With HSE, we obtain for TlNiAsO4 [R-3] a calculated min. direct gap of 4.53 eV and a calculated energy gap including spin-orbit interaction of 4.39 eV.
With GGA-PBEsol, we obtain for NaTi2BiO6 [R3] a V/N of 11.6 A^3/atom.
With r²SCAN, we obtain for melt-quenched amorphous W3Zr2 (remark: a learned potential made the glass; this method failed its lab check) a thermal conductivity k at 300 K of 5.39 W/mK, a κe at 300 K of 4.87 W/mK and a κL(300 K) of 0.52 W/mK.
Calculations on CrHCl4 [C2/c] with r2SCAN+U+rVV10 yield a V/N of 23.2 A^3/atom.
Calculations on Tb3Cu4Ge4 [Immm] with r²SCAN yield an avg. Im ε_inter for λ from 800 to 2500 nm of 18.
With r2SCAN+rVV10, we obtain for TiTe2(0001)/Nb3Te(111) a work of separation W_sep of 1.81 J/m^2, a smallest cross-interface atomic separation of 2.79 Å and a ΔΦ (TiTe2 relative to Nb3Te) of 1.31 eV.
Calculations on InAu4CuMg2 [R-3m] with r²SCAN yield a free-carrier plasma energy without interband screening of 7.68 eV, a minimum unscreened ħω_p over polarizations of 7.49 eV, a localised surface plasmon Q factor (−ε1/ε2) for 633 nm light of 0.85, a fraction of incident sunlight absorbed by an opaque specimen of 20 %, a visible light transmission (VLT) through a 10 nm film of 21 % and a spectral width of the hyperbolic regime of 0.00 eV.
Calculations on Ta5Mn [Cmmm] (-3% biaxial strain in the (001) plane) with r²SCAN yield a calculated band gap of 0.00 eV.
With r2SCAN+rVV10, we obtain for C32H24N2O2 [C2] an absolute value of eQV_zz/h at the nitrogen nucleus of 3.52 MHz and a max. NQR freq. (N) of 2.71 MHz.
With r²SCAN, we obtain for Zn2Au2La [I4/mmm] a DOS(EF) (with SOC) of 0.57 per eV per atom.
Calculations on ZrHf2SiS8 [P-42m] with HSE yield an enthalpy of formation of -1.27 eV/atom.
Calculations on β-Ga2Se3 [Cc] with r²SCAN yield an electron Fröhlich coupling constant of 0.488, a conduction-band polaron binding energy of 13 meV, an effective mass of the electron polaron of 0.20 m0, a dimensionless Fröhlich hole–phonon coupling constant of 0.930, an E_bind of the hole polaron of 25 meV and an average ħω_LO of 26 meV.